Computed values

UNaRb₂I₆ (P2₁/c); r²SCAN+U; abs(m_spin) on U (SOC): 2.76 Bohr magnetons; net spin moment with SOC: 2.90 μB per formula unit
Zn₃Pt₂Y (P6/mmm); DFT (r2SCAN); V_zz(Y): 16.1 ×10²¹ V/m²; Y quadrupolar asymmetry parameter η_Q: 0.00; V_zz(Zn): 8.24 ×10²¹ V/m²; Zn quadrupolar asymmetry parameter η_Q: 0.62; abs(C_Q) for Zn: 24.3 MHz; max. NQR freq. (Zn): 6.85 MHz
CdSrS₂O₈ (R3̄), on the lattice of SrMgS2O8; DFT (r2SCAN); lowest zone-center optical phonon frequency (negative if imaginary): 94.38 cm-1; ⟨ε_∞⟩: 2.889; directionally averaged long-wavelength refractive index: 1.700; birefringence (n_e − n_o): -0.011
Cu₄Pd₃Mn (Immm); DFT (r2SCAN); heat of formation: -0.22 eV/atom